Crystal & Space group & Functional & Result \\
\hline
ordered Ba$_{0.5}$Sr$_{0.5}$ICl & R3m & r2SCAN+D3(BJ)-ATM & conventional cell volume (hexagonal axes, 18 atoms) 685.0 Å³ \\
Zr$_{5}$Sb$_{3}$S & P6$_{3}$/mcm & r²SCAN & unit cell volume 377.6 Å³; number of atoms in the cell 18; volume per atom 20.98 Å³ \\